Calculated properties

[r2SCAN+rVV10] Ia-3 gadolinium oxide (110) on an Ia-3 praseodymium(III) oxide (110) substrate: ideal work of separation (W_sep) = 2.64 J m-2, minimum distance across the interface d_min = 2.28 Å, interface dipole = 0.55 eV
[a thermal average over PBEsol's bands (fitted to HSE06's)] MoS4W (space group P-6m2), carriers: holes: hole conductivity effective mass (HSE06 bands) = 0.599 m_e
[r²SCAN] Bi2CuTiO6 (space group P21/c) (remark: has imaginary modes): minimum phonon frequency (negative if imaginary) = -40 cm-1, maximum phonon wavenumber = 662 cm-1
[HSE06] Mg2S4SeZn3 (space group I-4m2), (001) facet, top layer a half layer of Zn, then S, Zn, S and Mg, from the bulk band edges: conduction band minimum below the vacuum level = 3.08 eV
[r2SCAN with HSE06 band edges] Ga2Ge2O8Sr (space group P21/c), N incorporated on the O sublattice (NO), site 4e at 0.26 0.63 0.0 (remark: further charges may be stable): unpaired electron count at charge +3 = 0.00, unpaired electron count at charge +2 = 1, unpaired electron count at charge +1 = 2, unpaired electron count at charge 0 = 1, unpaired electron count at charge -1 = 0.00
[r²SCAN] Ag3La2ScSn4 (space group P-4m2): average QTAIM charge of La = 1.54 e, average QTAIM charge of Sc = 1.47 e, average QTAIM charge of Ag = -0.63 e, average QTAIM charge of Sn = -0.67 e
[r²SCAN] Ag2BaMg5 (space group Immm): plasma energy = 5.03 eV, Fermi velocity v_F (rms) = 6.31 ×10⁵ m/s, ρλ = 13.7 ×10⁻¹⁶ Ω m², smallest principal plasma frequency = 4.51 eV, plasma frequency along the direction where it is highest = 5.72 eV, product of bulk resistivity and mean free path (ρ_0λ) along the optimal axis = 10.4 ×10⁻¹⁶ Ω m²
[r²SCAN] FeRhAl2 (space group P4/mmm): ΔE_f = -0.67 eV atom⁻¹
[r2SCAN with HSE06 band edges] cubic Hf3N4 (space group I-43d), N vacancy (remark: further charges may be stable): ZPL energy for electron capture by the +2 charge state = 1.06 eV, structural relaxation energy after a defect of charge +2 captures an electron = 0.36 eV, mean phonon energy of the q → q − 1 electron-capture transition with q = +2 = 50 meV, lower bound on the electron–phonon coupling strength (Huang–Rhys S) for electron capture at defect charge +2 = 7.3, classical NMP barrier (e⁻ capture, initial charge state +2) = 0.34 eV, peak emission energy E_em for electron capture at charge +2 (if radiative) = 0.70 eV
[r2SCAN with spin–orbit coupling] SnSbBS4 (space group P21): intrinsic conductivity per unit relaxation time (σ/τ) along the best-conducting principal axis at T = 900 K = 0.00017 ×10¹⁸ per Ω m s, undoped σ/τ along the second-best conducting axis at 900 K = 0.00013 ×10¹⁸ per Ω m s, undoped σ/τ along the least conducting axis at 900 K = 8.4e-05 ×10¹⁸ per Ω m s
[r²SCAN] HfSc5 (space group C2/m): magnetization M = 0.00 μ_B/atom
[r²SCAN] Hf3Mn8Nb (space group P3m1): ΔE_f = -0.16 eV atom⁻¹
[HSE06] C13H11F6N4P (space group P21/m): calculated min. direct gap = 4.38 eV, calculated E_g (with SOC) = 4.35 eV
[r²SCAN] AuRhS2 (space group R-3m): Au-projected ⟨ω_ph⟩ = 74 cm-1, Rh-projected ⟨ω_ph⟩ = 207 cm-1, S-projected ⟨ω_ph⟩ = 337 cm-1
[r²SCAN] Al4PdSc5 (space group P4/mmm) (remark: metallic, and in good metals electrons carry most of the heat): bulk-to-shear modulus ratio = 1.96, longitudinal sound velocity = 6.20 km s⁻¹, shear-wave speed c_s = 3.42 km s⁻¹, Debye-averaged speed of sound = 3.81 km s⁻¹, Debye temperature θ_D = 425 K, κ_min = 1.0 W/m·K
[r2SCAN+rVV10] Cl8Li2PaPu (space group P-1): magnetic polarization J = 0.25 T, Fermi-level spin polarization = 100 %
[r2SCAN with spin–orbit coupling] O6PtSr2Te (space group C2/m), holes: Seebeck coefficient α for a doping density of 1e+18/cm³ at 300 K = 708 μV K⁻¹, Seebeck coefficient α for a doping density of 1e+19/cm³ at 300 K = 510 μV K⁻¹, Seebeck coefficient α for a doping density of 1e+20/cm³ at 300 K = 312 μV K⁻¹, Seebeck coefficient α for a doping density of 1e+21/cm³ at 300 K = 120 μV K⁻¹
[HSE06 with r2SCAN's spin-orbit shift] hafnium diselenide/MoxW1−xTe2 (x = 0.25) vdW heterojunction (remark: unreliable, as it has next to no gap): calculated E_g(Mo0.25W0.75Te2) = 1.22 eV, calculated E_g(HfSe2) = 1.13 eV
[r²SCAN] NaAuIn2 (space group Cmcm): Au-5d N(E_F) per eV per Au atom = 0.064, In-5s N(E_F) per eV per In atom = 0.068, In-5p N(E_F) per eV per In atom = 0.45
[r²SCAN] 4H-CSi, Ge-C pair (Ge(Si)–C(i)): (2+/+) charge transition level above the VBM = 0.70 eV, (+/0) charge transition level above the VBM = 1.25 eV, (0/-) charge transition level above the VBM = 2.08 eV, (-/2-) charge transition level above the VBM = 2.42 eV
[r2SCAN with spin–orbit coupling] BaMg5Si3 (space group Cmcm) (remark: The undoped crystal's own electrons and holes change the coefficient by 10 μV/K or more up to 10¹⁹ per cm³ at 300 K, up to 10²⁰ at 600 K and up to 10²⁰ at 900 K, and the second set's often at heavier doping and lower temperature too. Those values, of which some even have their sign reversed, hang on the overlap, and on giving electrons and holes the same relaxation time. r2SCAN can close a real gap. HSE06 gives these bands a gap of 0.07 eV): S (undoped, 300 K) = 8 μV K⁻¹, S (undoped, 600 K) = -2 μV K⁻¹, S (undoped, 900 K) = -8 μV K⁻¹
[HSE06] Cd3PbS4 (space group Cm), +1% biaxial strain in the (100) plane: minimum optical phonon frequency ω_min at the Γ point (imaginary modes negative) = 29.30 cm-1
[r²SCAN] SrGeOS (space group Pbcm), at 300 K: median phonon group velocity (heat-carrying modes, κ_max direction) = 2.1 km s⁻¹, τ_median of heat carriers along the axis of largest κ = 12 ps
[r²SCAN] As3Sb3Sc10 (space group P-62m): volume = 21.2 Å^3/atom